Computed values

tin monosulfide in P2_13, No. 198, temperature: 300, bands: hse06, carriers: holes, doping: 19 by AMSET without the carriers' screening of phonons (r2SCAN's bands fitted to HSE06's, with spin-orbit coupling) → relative contribution of polar optical phonons to hole scattering in the pure crystal at 300 K 82 %, AMSET electrical conductivity at 300 K for a hole concentration of 10¹⁹ cm⁻³ 19 S/cm